With r2SCAN+SOC, we obtain for the potassium sodium hafnium chloride KNaHfCl6 (P-31c) a valence spin splitting of 0.00 meV, a valence spin splitting coefficient α of 0.00 eV Å, a conduction spin splitting of 0.00 meV and a conduction spin splitting coefficient α of 0.00 eV Å. With r2SCAN+SOC, we obtain for K3H2I3 (C2/m) a valence spin splitting of 0.00 meV, a valence spin splitting coefficient α of 0.00 eV Å, a conduction spin splitting of 0.00 meV and a conduction spin splitting coefficient α of 0.00 eV Å. Calculations on C6H5AgN2O2S (P2_12_12_1) with r2SCAN+SOC yield a valence spin splitting of 26 meV and a conduction spin splitting of 0.00 meV. With r2SCAN+SOC, we obtain for the lithium silver magnesium chloride Li2Ag2MgCl6 (C2/m) a valence spin splitting of 0.00 meV, a valence spin splitting coefficient α of 0.00 eV Å, a conduction spin splitting of 0.00 meV and a conduction spin splitting coefficient α of 0.00 eV Å. Calculations on C4H3BrO4 (P-1) with r2SCAN+SOC yield a valence spin splitting of 0.00 meV, a valence spin splitting coefficient α of 0.00 eV Å, a conduction spin splitting of 0.00 meV and a conduction spin splitting coefficient α of 0.00 eV Å. Calculations on the yttrium tungsten oxide Y6WO12 (R-3) with r2SCAN+SOC yield a valence spin splitting of 0.00 meV, a valence spin splitting coefficient α of 0.00 eV Å, a conduction spin splitting of 0.00 meV and a conduction spin splitting coefficient α of 0.00 eV Å. Calculations on RaMg2Bi2 intermetallic (P-3m1) with r2SCAN+SOC yield a valence spin splitting of 0.00 meV, a valence spin splitting coefficient α of 0.00 eV Å, a conduction spin splitting of 0.00 meV and a conduction spin splitting coefficient α of 0.00 eV Å. With r2SCAN+SOC, we obtain for C26H30Cl2F2N4O2Pd (P-1) a valence spin splitting of 0.00 meV, a valence spin splitting coefficient α of 0.00 eV Å, a conduction spin splitting of 0.00 meV and a conduction spin splitting coefficient α of 0.00 eV Å. Calculations on C26H38N6Ni (C2/m) with r2SCAN+SOC yield a valence spin splitting of 0.00 meV, a valence spin splitting coefficient α of 0.00 eV Å, a conduction spin splitting of 0.00 meV and a conduction spin splitting coefficient α of 0.00 eV Å. With r2SCAN+SOC, we obtain for CsRhSe2O8 (P-3) a valence spin splitting of 0.00 meV, a valence spin splitting coefficient α of 0.00 eV Å, a conduction spin splitting of 0.00 meV and a conduction spin splitting coefficient α of 0.00 eV Å. Calculations on KTl2VSe4 (I-42m) with r2SCAN+SOC yield a valence spin splitting of 8 meV, a valence spin splitting coefficient α of 0.34 eV Å, a conduction spin splitting of 18 meV and a conduction spin splitting coefficient α of 0.19 eV Å. Calculations on dibarium germanate (Ba2GeO4) (P2_1/c) with r2SCAN+SOC yield a valence spin splitting of 0.00 meV, a valence spin splitting coefficient α of 0.00 eV Å, a conduction spin splitting of 0.00 meV and a conduction spin splitting coefficient α of 0.00 eV Å.